Calculated properties

RbYSiS4 [P2_1, monoclinic] by r2SCAN -> total magnetic moment 0.00 μB per formula unit
BaPd2P2 [P4/mmm] by r2SCAN -> magnetic moment 0.00 μB per formula unit
LuFeGe [Pnma, orthorhombic] by PBE -> magnetic moment 0.00 μB per formula unit
Y3Rh7As4 [C2/m] by r2SCAN -> net magnetic moment 0.00 μB/formula unit
HfGe24Si11O72 [P222, orthorhombic] by r2SCAN -> net moment per formula unit 0.00 μB
K2ZnSiTe4 [I-42m, tetragonal] by r²SCAN+rVV10 -> net magnetic moment per f.u. 0.00 μB
MoSb4O12 [I4/mmm] by r²SCAN+U -> magnetic moment per formula unit 0.00 μB
PtNbNBr4 [P4] by r²SCAN+rVV10 -> total spin moment 0.00 μB per formula unit